Q: What does r2SCAN+rVV10, at 0 K, by one route give for NbS2BrCl (space group P-1)?
A: The spontaneous polarisation is 0.0 μC/cm².

Q: What does r2SCAN+rVV10, at 0 K, by one route give for Na3NbSe4 (space group Pmn21)?
A: The spontaneous polarisation is 28.2 μC/cm².